First-principles data

According to r2SCAN+rVV10 with HSE06 band edges, the point defect $\mathrm{H_{i}}$ in monoclinic GeSiS$_3$ (space group P2$_1$/c) has a charge-state transition level (−1/+1) referenced to the VBM of 1.33 eV and a charge-state transition level (−1/+1) under the CBM of 1.56 eV.

According to r2SCAN, Na4Y3BiO8 (space group R-3m) has a principal component of the electric field gradient at the yttrium site of 6.30 ×10²¹ V/m², an Y quadrupolar asymmetry parameter η$_Q$ of 0.40, a principal component of the electric field gradient at the bismuth site of 6.46 ×10²¹ V/m², a Bi quadrupolar asymmetry parameter η$_Q$ of 0.00, a magnitude of C$_Q$(Bi) of 65.9 MHz and a max. NQR freq. (Bi) of 11.0 MHz.